[r²SCAN-L] TiSbSe₄ [C2/m], 2D form, 1 layer (remark: doubtful: it includes the strain energy of another functional's geometry): energy of formation = -0.67 eV/atom
[DFT-HSE06] Ag₂ZrTe₃ [C2/m], (401̄) facet, Te-terminated, with half a layer of Ag and Te beneath, from the bulk band edges: surface ionization energy = 5.14 eV
[DFT-HSE06] MgNiP₂O₇ [P2₁/c]: computed band gap = 5.76 eV
[DFT-r2SCAN] FeAu₃ [P4/mmm]: states at the Fermi level per eV per atom of its element (Fe 3d) = 0.93, states at the Fermi level per eV per atom of its element (Au 5d) = 0.10
[PBEsol+DMFT at 600 K with a fixed double counting, paramagnetic] CaNiPd₄ [P6̄m2], double counting: fixed, kelvin: 600: paramagnet's gap by DMFT = 0.0 eV, paramagnet's largest lasting local moment along one axis by DMFT = 0.90 μB, largest instantaneous local moment along one axis by DMFT = 1.05 μB
[r²SCAN+U and HSE06] AgMgCrF₆ [P3̄1c]: strongest infrared line = 440 cm-1, strongest infrared line's intensity = 918 km/mol, total infrared intensity = 2295 km/mol, highest polar longitudinal frequency = 616 cm-1
[DFT-PBEsol] FeNiSi₈ [Cmmm]: lowest optical phonon at the zone centre (negative if imaginary) = 74.55 cm⁻¹
[DFT-r2SCAN] KNbMo₂Si₆N₁₂ [P6₃/mcm]: volume = 12.0 Å³/atom
[r²SCAN+rVV10] CsPb2F5 [I4/mmm]: layer electron affinity = 1.30 eV, layer thickness between outermost nuclei = 4.59 Å, layer strain when freed = -0.4 %, layer spacing in the crystal = 6.73 Å, shortest contact between layers = 2.95 Å
[DFT-r2SCAN] La3Ni2Cu4 [C2/m]: reflectance (450 nm) = 55 %, reflectance (550 nm) = 55 %, reflectance (633 nm) = 57 %, reflectance (650 nm) = 57 %
[DFT-r2SCAN] Na₂RuCl₆ [P2₁/c]: field gradient Vzz (Na) = 0.45 ×10²¹ V/m², field gradient's asymmetry (Na) = 0.39, quadrupole coupling size (Na) = 1.12 MHz, highest NQR line (Na) = 0.575 MHz, field gradient Vzz (Ru) = 20.3 ×10²¹ V/m², field gradient's asymmetry (Ru) = 0.15
[r²SCAN+rVV10] La₆As₅ [C2/m]: electrons per atom (filled shells, La 5d) = 2.0, electrons per atom (filled shells, La 4f) = 0.1, band centre from the Fermi level (filled shells, La 4f) = -2.06 eV, electrons per atom (filled shells, As 4s) = 1.5, band centre from the Fermi level (filled shells, As 4s) = -10.36 eV, electrons per atom (filled shells, As 4p) = 3.8
[DFT-r2SCAN] BaSrIrO₄ [I4mm], 193Ir nuclear gamma resonance (NGR) spectrum: isomer shift against Ir metal (Ir) = -1.31 mm/s
[r²SCAN+rVV10] chalcopyrite silver indium selenide: density = 5.73 g/cm³, energy above competing phases = -18 meV/atom, cohesive energy = 3.30 eV/atom; vs lab value: density 5.81 g/cm³ (chalcopyrite, X-ray), cohesive energy 3.122 eV per atom (mass spectrometry)
[DFT-HSE06] K4BaP2S8 [Ibam]: computed band gap = 3.96 eV
[DFT-PBEsol] ErPd₂Sn, film, in (110) orientation,, about 9 Å thick, with La for the outermost Er (remark: doubtful): net moment = 0.33 μB/atom
[r²SCAN+rVV10 with HSE06 band edges] PdCoO₂ (0001) on MgB₉N (0001) (remark: this method failed a lab check: a barrier's change between two metals on one substrate): electron barrier = 1.25 eV, hole barrier = 1.11 eV
[DFT-r2SCAN] Li₂PtTeO₆ [Pnn2]: volume = 10.4 Å³/atom
[MACE-MPA-0 (machine-learned potential)] Hf₄AuC₂S [P6̄m2]: energy of formation = -1.07 eV/atom
[r²SCAN + spin-orbit coupling] Mg₂BN₂Br [C2/c], p-type transport: Seebeck coefficient at 300 K (doping 1e+18 per cm³) = 662 μV/K, Seebeck coefficient at 300 K (doping 1e+19 per cm³) = 464 μV/K, Seebeck coefficient at 300 K (doping 1e+20 per cm³) = 270 μV/K, Seebeck coefficient at 300 K (doping 1e+21 per cm³) = 103 μV/K
[DFT-r2SCAN] Y2Au2Zn15 [R-3m] (remark: metallic, and in good metals electrons carry most of the heat): bulk over shear modulus = 2.10, longitudinal sound speed = 4.37 km/s, transverse sound speed = 2.36 km/s, mean sound speed = 2.63 km/s, Debye temperature = 312 K, minimum lattice thermal conductivity = 0.80 W/(m K)
[DFT-r2SCAN] Ta₆GaSi [Pm3̄]: density of states within about 0.2 eV of the Fermi level = 1.168 states/eV per atom
[DFT-HSE06] CuSc₅Se₈ [F4̄3m], Cu 2p3/2 level: binding energy from the valence band top = 928.94 eV
[r²SCAN+U+rVV10] TlCd2MnBr8 [P-1]: computed band gap = 0.24 eV